Simulation summary

Sc2In3AlN6 in P3m1 / N12 / cell volume: 134.6 Å³ / number of atoms in the cell: 12
monoclinic VCr$_2$O$_5$ in P2/c, No. 13 / r²SCAN+U / cell volume (Z = 4): 321.3 Å³